DFT results

| Formula | Symmetry | System | Theory | Remark | Result |
|---|---|---|---|---|---|
| monoclinic Zn2CsI5 | C2, no. 5 | - | PBEsol | - | θD from elastic constants 92.13 K |
| Cs2IrOCl5 | Cmcm | at 300 K | r2SCAN+rVV10 | - | size of cubic forces relative to harmonic forces in per cent for classical thermal motion 21; Γ_4ph as a percentage of Γ_total for heat-carrying phonons 26; percentage contribution of tunneling to thermal conductivity 27 |
| β-BeO | - | - | full matrix elements in PBEsol, on HSE06's bands | - | hole mobility μh (full matrix elements) 87 cm²/Vs |
| scheelite SrWO4 | I41/a | -0.75% uniaxial strain along [110] | r²SCAN | - | computed smallest direct gap 4.957 eV |
| monoclinic Cd3O2 | Cc, no. 9 | - | HSE06 | - | computed min. direct gap 1.62 eV; computed Eg^SOC 1.33 eV |
| orthorhombic NiLi2H5 | Cmcm, no. 63 | - | r2SCAN shifted to the HSE06 gap | - | direct absorption onset at α = 10 μm⁻¹ 1.50 eV; η_max of an ideal 0.5 μm thick solar cell (direct transitions only) 28.5 % |
| Mg3Pd2Ga7 | R-3m | - | r²SCAN | - | orbital-resolved DOS at EF for Pd 4d (eV⁻¹ per Pd atom) 0.19; orbital-resolved DOS at EF for Ga 4s (eV⁻¹ per Ga atom) 0.11; orbital-resolved DOS at EF for Ga 4p (eV⁻¹ per Ga atom) 0.34 |
| rhombohedral Li2RbP | R-3m, no. 166 | - | HSE06 | - | computed smallest direct gap 1.267 eV; mh* (harmonic average over directions) 0.462 m0 |
| TaNb2P3 | I41md | - | PBEsol | - | V/N 15.5 A^3/atom |
| rutile-type ZrO2 | P42/mnm | - | r2SCAN+rVV10, averaged at 300 K | - | average effective mass of holes 1.92 m0 |
| rhombohedral TiCaH4 | R-3m, no. 166 | - | MACE-MPA-0 (machine-learned potential) | - | frequency of the lowest Γ-point optical mode (negative values denote imaginary frequencies) 145.7 1/cm |
| cubic Ni4FeNb | F-43m, no. 216 | - | r²SCAN | - | local magnetic moment on Nb -0.43 μ_B; local magnetic moment on Fe 3.04 μ_B; local magnetic moment on Ni 0.36 μ_B |
| a-Se0.72Sb0.19As0.09 | - | - | r2SCAN+rVV10 | a learned potential made the glass | constant-volume specific heat (harmonic approximation, 100 K) 0.214 J g⁻¹ K⁻¹; constant-volume specific heat (harmonic approximation, 150 K) 0.248 J g⁻¹ K⁻¹; constant-volume specific heat (harmonic approximation, 200 K) 0.263 J g⁻¹ K⁻¹; constant-volume specific heat (harmonic approximation, 250 K) 0.271 J g⁻¹ K⁻¹; constant-volume specific heat (harmonic approximation, 300 K) 0.276 J g⁻¹ K⁻¹; constant-volume specific heat (harmonic approximation, 400 K) 0.281 J g⁻¹ K⁻¹ |
| BaHf(PO4)2 | C2/m | neutral Ba vacancy, Ba-rich | r²SCAN | - | unrelaxed formation energy E_f 12.64 eV; net magnetic moment change Δμ 2 μ_B |
| cubic ordered Cd0.875Zn0.125Te | F-43m, no. 216 | Cd self-interstitial | r2SCAN+rVV10 with HSE06 band edges | further charges may be stable | zero-phonon transition energy for hole capture by the q = 0 defect 1.14 eV; reorganisation energy λ for hole capture by a centre of charge 0 0.28 eV; avg. phonon energy (h⁺ capture at q = 0) 16 meV; Huang–Rhys factor S (lower bound, hole capture, q = 0) 17.1; classical hole capture barrier (q = 0) 0.66 eV; luminescence band maximum for radiative capture of a hole by the defect with charge 0 0.86 eV |
| cubic AlNi6V | Fm-3m, no. 225 | - | r²SCAN | - | modulus of rigidity (G) 112 GPa; Young's modulus E 287 GPa |
| orthorhombic Sn4PtRuCa2 | Amm2, no. 38 | - | r²SCAN | - | N(EF) including spin-orbit coupling 0.37 per eV per atom |
| orthorhombic Zn2Cu3Ca | Cmcm, no. 63 | - | r²SCAN | - | N(EF) 0.41 per eV per atom |
| orthorhombic SnInAuSe3 | Cmcm, no. 63 | free carriers (electrons) | HSE06 + spin-orbit coupling | - | Seebeck coefficient at 600 K and a carrier concentration of 1e+18 cm⁻³ -554 μV/K; Seebeck coefficient at 600 K and a carrier concentration of 1e+19 cm⁻³ -379 μV/K; Seebeck coefficient at 600 K and a carrier concentration of 1e+20 cm⁻³ -194 μV/K; Seebeck coefficient at 600 K and a carrier concentration of 1e+21 cm⁻³ -62 μV/K |
| tetragonal In2PdTi | P4/mmm, no. 123 | - | r²SCAN | - | total magnetic moment per atom 0.00 μ_B/atom |
| tetragonal FeSbO4 | I41md, no. 109 | - | PBEsol | - | optical reflectance for 589 nm light 18.66 %; n(589 nm) 2.248; k at 589 nm 0.711; n(193 nm) 1.688; k at 193 nm 1.166 |
| monoclinic C13H8N2OTe | C2, no. 5 | - | r2SCAN+rVV10 | - | hole mass along the b-axis 2.7 m0; mh* (∥ a) 5.8 m0 |
| cubic La2O3 | Ia-3, no. 206 | free carriers (electrons) | HSE06 + spin-orbit coupling | - | Seebeck coefficient at 600 K and a carrier concentration of 1e+18 cm⁻³ -520 μV/K; Seebeck coefficient at 600 K and a carrier concentration of 1e+19 cm⁻³ -324 μV/K; Seebeck coefficient at 600 K and a carrier concentration of 1e+20 cm⁻³ -145 μV/K |
| tetragonal Zn3Rh4Sb | I4/mmm, no. 139 | - | r2SCAN+SOC | - | near-Fermi-level density of states (DOS, window half-width ≈ 0.4 eV) 0.250 states/eV per atom |
| K2MnGeCl6 | P-1 | - | HSE06 | - | computed min. direct gap 3.85 eV |
| monoclinic CaMn3P4O14 | P21/c, no. 14 | - | HSE06 | - | ε∞ 2.80; refractive index n 1.67; birefringence δ 0.017; normal-incidence reflectance below the band gap 0.064; high-frequency polarizability α∞ 23.4 Å³ per formula unit |
| triclinic MnCu6La4S10 | P-1, no. 2 | - | r²SCAN | - | largest phonon frequency in the Brillouin zone 341 1/cm; highest zone-centre LO frequency 339 1/cm; average phonon frequency ⟨ω⟩ 169 1/cm; Debye characteristic temperature from the first moment of the phonon spectrum 324 K; maximum phonon gap 18 1/cm; zero-point energy 31.5 meV per atom |
| Sr2PdAu3Sb4 | P-4m2 | - | r2SCAN+rVV10 | - | V/N 24.9 A^3/atom |
| I4/mmm TiAl3(112) on Cmc21 Ge2ON2(110) | - | - | r2SCAN+rVV10 | this method failed a lab check: work of separation | work of separation per unit area 2.40 J/m2 |
| orthorhombic Ni2CaSiH | Cmcm, no. 63 | - | r²SCAN | - | modulus of rigidity (G) 70 GPa; Young's modulus E 175 GPa |
| trigonal ZnMg2O3 | P-3m1, no. 164 | - | HSEsol | - | total magnetic moment per atom 0.00 μ_B/atom |
| orthorhombic K3Cs2ClI4 | Immm, no. 71 | - | r²SCAN | - | mh* (harmonic average over directions) 1.849 m0; max. Γ phonon freq. (computed cell) 138.6 1/cm |